When ZnIr5Sc6 (Immm) is calculated with r²SCAN (remark: metallic, and in good metals electrons carry most of the heat), the B/G is 2.35, the longitudinal sound velocity is 4.84 km s⁻¹, the vt is 2.53 km s⁻¹, the average sound speed v_avg is 2.83 km s⁻¹, the θ_Debye is 329 K and the theoretical minimum κL is 0.84 W m⁻¹ K⁻¹.

When NbSiSe (P4/nmm) is calculated with rev-vdW-DF2, the lowest q = 0 optical phonon frequency ν_opt (minus sign if imaginary) is 90.38 cm-1.

We ran r2SCAN with HSE06 band edges on Ni substituting for In (NiIn) in Al7InN8 (Cm) and found that its zero-phonon line for hole capture in charge state -1 is 2.73 eV, its Franck-Condon shift dFC for capture of a hole by a center of charge -1 is 0.53 eV, its average phonon energy ⟨ħω⟩ for hole trapping at a defect of charge -1 is 78 meV, its lower bound on the HR factor for hole capture at charge -1 is 6.8, its classical energy barrier for hole capture by multiphonon emission at charge -1 is 2.30 eV and its peak emission energy Eem for hole capture at charge -1 (if radiative) is 2.20 eV.

When a sheet of InGaSSe2 is calculated with rev-vdW-DF2 (remark: doubtful), the electron affinity (EA) is 4.51 eV.

When p-type conduction in Zn2CdMgTe4 (I-42m) is calculated with r2SCAN with spin–orbit coupling, the S at carrier concentration 1e+18 cm⁻³ and T = 600 K is 581 μV/K, the S at carrier concentration 1e+19 cm⁻³ and T = 600 K is 384 μV/K, the S at carrier concentration 1e+20 cm⁻³ and T = 600 K is 199 μV/K and the S at carrier concentration 1e+21 cm⁻³ and T = 600 K is 70 μV/K.

When Ti3Ru3SiP2 (P-62m) is calculated with r2SCAN+rVV10, the computed band gap is 0.00 eV.

Experimentally, PbBiO2Cl (Cmcm) has a density of 8.24 g/cm³ (perite, X-ray cell). We ran r²SCAN on PbBiO2Cl (Cmcm) and found that its E_hull is 0.0 meV/atom, its cohesive energy of the solid is 3.85 eV atom⁻¹, its density is 8.13 g/cm3 and its ΔEf with SOC is -1.286 eV atom⁻¹.

We ran derived from first-order quasi-harmonic phonons in HSE06 (with r2SCAN's k-mesh correction) on La3YO6 (R-3) and found that its thermal expansion mismatch (HSE06 mean αL at 300 K vs. 17 × 10⁻⁶/K) is 9.37 ppm/K.

When Mg2HgS2Te (P3m1) (+1% uniaxial deformation along [0001], cell otherwise fixed) is calculated with r²SCAN, the energy difference ΔE with respect to the unstrained lattice is 0.668 meV/atom and the uniaxial stress (tension positive) is 0.818 GPa.

We ran r²SCAN on NaAg2LuF8 (I422) and found that its E_hull is 1 meV/atom, its cohesive energy of the solid is 4.15 eV atom⁻¹ and its density is 5.91 g/cm3.

When Mn2CaP2 (I4/mmm) (ferromagnetic (001) sheets with alternating magnetization) is calculated with r²SCAN (remark: doubtful: it includes the strain energy of another functional's geometry), the energy relative to the FM-initialized state is 6.09 meV per Mn atom.

We ran r²SCAN on AlZnCr4C2 (P-6m2) and found that its formation energy per atom is -0.05 eV atom⁻¹.